Calculated properties

Task: estimate the the Bethe-Salpeter equation (on r2SCAN's bands, from HSE06's gap) result for Cu3TaTe2S2 (Cmm2) (gap: HSE06).
Answer: excitation energy of the lowest bright exciton (using the HSE06 band gap) 2.40 eV